r²SCAN+rVV10 run on HfZrSeS5 (space group Pm) finished: vacuum potential jump across the isolated layer = 0.23 eV, vertical distance between the top and bottom atoms of a layer = 6.11 Å, monolayer strain on release from the crystal = 0.0 %, layer-to-layer distance in the crystal = 9.13 Å, shortest interatomic distance between layers = 3.66 Å